With r2SCAN+rVV10, we obtain for CoInTiS3 [P21/m] a NN Co–S separation of 2.23 angstrom, a NN Ti–S separation of 2.38 angstrom and a NN In–S separation of 2.86 angstrom.
Calculations on Pb<sub>2</sub>CrCl<sub>6</sub> [P2<sub>1</sub>/c, #14] with r2SCAN+U+rVV10 yield a NN Cr–Cl separation of 2.41 angstrom and a NN Pb–Cl separation of 2.81 angstrom.
Calculations on CaMnNb<sub>2</sub>N<sub>4</sub> [Cmcm, #63] with r²SCAN yield a NN Mn–N separation of 1.90 angstrom, a NN Nb–N separation of 2.01 angstrom and a NN Ca–N separation of 2.36 angstrom.
With r²SCAN, we obtain for Zr4GaAsN2 [P-6m2] a NN Zr–N separation of 2.28 angstrom, a NN Zr–As separation of 2.71 angstrom and a NN Zr–Ga separation of 2.93 angstrom.
Calculations on Cs<sub>5</sub>SiAs<sub>3</sub> [Pnma, #62] with r2SCAN+rVV10 yield a NN Si–As separation of 2.29 angstrom, a NN Cs–As separation of 3.55 angstrom and a minimum Cs–Cs interatomic distance of 3.71 angstrom.
Calculations on Y<sub>6</sub>Ge<sub>2</sub>PTe<sub>3</sub> [C2/m, #12] with r2SCAN+rVV10 yield a NN Y–Ge separation of 2.85 angstrom, a NN Y–P separation of 2.85 angstrom and a NN Y–Te separation of 3.12 angstrom.
Calculations on Hf<sub>2</sub>ZrCo<sub>2</sub> [P4/mbm, #127] with r²SCAN yield a NN Hf–Co separation of 2.68 angstrom and a NN Zr–Co separation of 2.86 angstrom.
With r²SCAN, we obtain for PdAg<sub>2</sub>Bi [F-43m, #216] a minimum Ag–Ag interatomic distance of 2.93 angstrom, a NN Pd–Ag separation of 2.93 angstrom and a NN Pd–Bi separation of 2.93 angstrom.
Calculations on KAgZrSeS<sub>2</sub> [P2<sub>1</sub>/m, #11] with r²SCAN yield a NN Ag–S separation of 2.49 angstrom, a NN Zr–S separation of 2.61 angstrom, a NN Zr–Se separation of 2.66 angstrom and a NN K–S separation of 3.20 angstrom.
With r²SCAN, we obtain for Y<sub>6</sub>IrO<sub>12</sub> [R-3, #148] a NN Ir–O separation of 1.95 angstrom and a NN Y–O separation of 2.19 angstrom.
Calculations on Sr<sub>3</sub>GeN [Pm-3m, #221] with r2SCAN+rVV10 yield a NN Sr–N separation of 2.56 angstrom and a NN Sr–Ge separation of 3.63 angstrom.
Calculations on Sr<sub>2</sub>PtScO<sub>6</sub> [C2/m, #12] with r²SCAN yield a NN Pt–O separation of 1.97 angstrom, a NN Sc–O separation of 2.06 angstrom and a NN Sr–O separation of 2.55 angstrom.
With r²SCAN, we obtain for Pd<sub>13</sub>Ga<sub>2</sub> [P-1, #2] a NN Pd–Ga separation of 2.57 angstrom and a minimum Pd–Pd interatomic distance of 2.68 angstrom.
Calculations on PtIn10Se10 [Pbam] with r2SCAN+rVV10 yield a NN In–Se separation of 2.52 angstrom and a NN Pt–In separation of 2.61 angstrom.
Calculations on MnCu6Ga2 [C2/m] with r²SCAN yield a minimum Cu–Cu interatomic distance of 2.41 angstrom, a NN Cu–Ga separation of 2.47 angstrom and a NN Mn–Cu separation of 2.58 angstrom.
With r²SCAN, we obtain for Rb<sub>2</sub>Bi<sub>2</sub>O<sub>5</sub> [P1, #1] a NN Bi–O separation of 2.00 angstrom and a NN Rb–O separation of 2.73 angstrom.